crystal & space group & functional & result \\
\hline
SrAgCu$_{2}$Sb$_{2}$ & P-3m1 & PET-MAD-S 1.6 (machine-learned potential) & conventional cell volume 132.7 Å³; number of atoms in the cell 6; volume per atom 22.12 Å³ \\
AlHfF$_{7}$ & P2$_{1}$/c & r2SCAN+rVV10 & cell volume V 407.9 Å³; number of atoms in the cell 36; volume per atom 11.33 Å³ \\